According to DFT-r2SCAN, GeSi3Ti3Zr [#6] has a unit-cell volume (8 atoms) of 126.7 Å³.